crystal; space group; case; theory; result
CsCl-type RhIn; -; -; PBEsol+DMFT; Sommerfeld constant 4.502 mJ/(mol K²)
Ti₂CrPt; P4/mmm, #123; -; DFT (r2SCAN); "ΔE_hull 71 meV/atom; E_coh per atom 5.17 eV per atom; N(EF) 0.52 per eV per atom; γ_bare 4.96 mJ/(mol K²); volumetric mass density 9.68 g/cm3; SOC-corrected formation energy -0.531 eV per atom"
Zr₃Zn₃N; Fd3̄m, #227; -; DFT (r2SCAN); "isobaric heat capacity at room temperature 164.5 J/(mol K); heat capacity per unit mass at room temperature 0.340 J/g·K; electronic part of the specific heat 2.8 J/(mol K)"
lithium zinc phosphide (LiZnP); F4̄3m, #216; -; DFT (r2SCAN); "S_vib(50 K) 4.5 J/(mol K); S_vib(100 K) 18.6 J/(mol K); S_vib(200 K) 49.2 J/(mol K); S_vib(298 K) 73.2 J/(mol K); S_vib(600 K) 121.8 J/(mol K); S_vib(1000 K) 159.0 J/(mol K)"
TiMo₂Ge₆; C222, #21; -; DFT (r2SCAN); "ΔE_hull 68 meV/atom; E_coh per atom 4.53 eV per atom; N(EF) 0.32 per eV per atom; γ_bare 6.75 mJ/(mol K²); volumetric mass density 8.17 g/cm3"
MnBe2As2; P-3m1; -; r²SCAN, harmonic; "ratio of the frequencies just above and just below the lowest phonon gap in r2SCAN (1 for a gapless spectrum) 1.59; r2SCAN zero-point vibrational energy 46.3 meV/atom; DFT (r2SCAN) vibrational entropy at T = 298 K 136.5 J/(mol K)"
SrAl₂Sb₂; R3̄m, #166; -; r²SCAN+rVV10; "S_vib(50 K) 25.5 J/(mol K); S_vib(100 K) 69.0 J/(mol K); S_vib(200 K) 135.0 J/(mol K); S_vib(298 K) 180.0 J/(mol K); S_vib(600 K) 264.0 J/(mol K); S_vib(1000 K) 327.0 J/(mol K)"
K₆MgO₄; P6₃mc, #186; -; DFT (r2SCAN); "heat capacity at constant volume (50 K) 64 J/(mol K); heat capacity at constant volume (100 K) 148 J/(mol K); heat capacity at constant volume (200 K) 222 J/(mol K); heat capacity at constant volume (298 K) 248 J/(mol K); heat capacity at constant volume (600 K) 267 J/(mol K); heat capacity at constant volume (1000 K) 272 J/(mol K)"
Ti₂Co₅GaB₂; P4/mbm, #127; -; DFT (r2SCAN); "ΔE_hull 51 meV/atom; E_coh per atom 5.31 eV per atom; N(EF) 0.40 per eV per atom; γ_bare 9.5 mJ/(mol K²); volumetric mass density 7.66 g/cm3"
PrMgRh; Pnma, #62; -; DFT (r2SCAN); "ΔE_hull 0.0 meV/atom; N(EF) 0.48 per eV per atom; γ_bare 3.39 mJ/(mol K²); volumetric mass density 6.70 g/cm3"
ScAuSn; P6₃mc, #186; -; DFT (r2SCAN); "ΔE_hull 95 meV/atom; E_coh per atom 4.33 eV per atom; N(EF) 0.15 per eV per atom; γ_bare 1.08 mJ/(mol K²); volumetric mass density 9.30 g/cm3; SOC-corrected formation energy -0.780 eV per atom"
Rh₄Co₅; I4/mmm, #139; (110) slab, t_film = 10.8 Å; PBEsol+DMFT; Sommerfeld constant 112.50 mJ/(mol K²)